DFT results

Cs2AuH (space group Cmcm)
functional: r2SCAN+rVV10
stiffness matrix element C11: 16.9 GPa
stiffness matrix element C12: 8.0 GPa
stiffness matrix element C13: 9.8 GPa
stiffness matrix element C22: 27.0 GPa
stiffness matrix element C23: 7.4 GPa
stiffness matrix element C33: 21.2 GPa

ordered Ga0.8Al0.2Sb0.8As0.2 (space group I-4m2)
functional: DFT (r2SCAN)
remark: without LO-TO splitting
highest-frequency Γ mode without LO–TO splitting: 342 cm⁻¹

C13H13Cl3CuN4O2 (space group P-1)
functional: r2SCAN+rVV10
number of electrons in occupied 2p states per N atom: 3.4
centre of gravity of the occupied N 2p states with respect to the top of the valence band: -5.72 eV
number of electrons in occupied 1s states per H atom: 0.5
centre of gravity of the occupied H 1s states with respect to the top of the valence band: -6.65 eV
number of electrons in occupied 3p states per Cl atom: 5.6
centre of gravity of the occupied Cl 3p states with respect to the top of the valence band: -1.68 eV

La2MnAgAs2O2 (space group P-4m2)
functional: DFT (r2SCAN)
stiffness matrix element C11: 145 GPa
stiffness matrix element C12: 51.7 GPa
stiffness matrix element C13: 55.4 GPa
stiffness matrix element C33: 82.2 GPa
stiffness matrix element C44: 33.3 GPa
stiffness matrix element C66: 51.6 GPa

CuGeAsTe (space group Pca21), temperature: 300
functional: DFT (r2SCAN)
4ph share of heat-carrying phonon scattering at T = 300 K in r2SCAN: 11.8 %
MFP below which phonons contribute 50% of κ_lat at 300 K (r²SCAN, BTE): 105.7 nm

ordered Ga0.75Al0.25Sb0.75As0.25 (space group Pm)
functional: PET-OMat-S (machine-learned potential)
longitudinal acoustic velocity (polycrystalline average): 4.192 km/s
transverse wave speed cT in a polycrystalline solid: 2.448 km/s
Debye temperature derived from elastic moduli: 264.4 K

P-6m2 TaN(10-10) on I4/m Nb5Se4(110)
functional: r2SCAN+rVV10
work of separation (WoS): 1.14 J m⁻²
smallest cross-interface atomic separation: 2.22 Å
V_CPD: 1.82 eV

LaInWO6 (space group P-31c)
functional: DFT (r2SCAN)
E_f: -2.61 eV per atom

BaPdS2 (space group Cmcm), fluorine at the sulfur position
functional: r2SCAN+rVV10 with HSE06 band edges
zero-phonon line for hole capture in charge state 0: 0.77 eV
lattice relaxation energy for hole capture by the 0 charge state: 0.56 eV
average vibrational quantum for hole capture by a center of charge 0: 8 meV
Huang–Rhys factor S (lower bound, hole capture, q = 0): 69.9
classical barrier height Eb for nonradiative h⁺ capture at q = 0: 0.02 eV

Pt5AgP (space group P4/mmm)
functional: DFT (r2SCAN)
bulk resistivity times mean free path along the axis where the product is largest: 9.41 ×10⁻¹⁶ Ω m²

BaCaMnTe3 (space group Pnma), at 300 K
functional: r2SCAN+rVV10
ω at 50% κph accumulation: 31 cm⁻¹
ω at 90% κph accumulation: 80 cm⁻¹

BaMgCr2O8 (space group P-3m1)
functional: r2SCAN shifted to the HSE06 gap
absorption threshold for vertical transitions at α = 1 μm⁻¹: 4.15 eV
computed absorption onset relative to the band gap: 0.16 eV
absorption threshold for vertical transitions at α = 10 μm⁻¹: 4.26 eV
direct optical absorption coefficient α at λ = 589 nm: 0.00 per μm
photovoltaic efficiency limit of a 0.5 μm film from direct optical transitions: 0.0 %